HfV<sub>3</sub>O<sub>8</sub> in Pmmm, No. 47 by MACE-MPA-0 (machine-learned potential) → unit cell volume 132.2 Å³, number of atoms in the cell 12